First-principles data

Ni4Al (space group I4/m)
functional: PET-OMat-S (machine-learned potential)
conventional cell volume: 111.6 Å³
number of formula units Z: 2